{"formula": "Na2AsPS4", "sg": "#1", "xc": "r2SCAN+D3(BJ)", "remark": "doubtful: it includes the strain energy of another functional's geometry", "energy of mixing from NaAsS2 and NaPS2 in the Cc structure [meV/atom]": -0.767}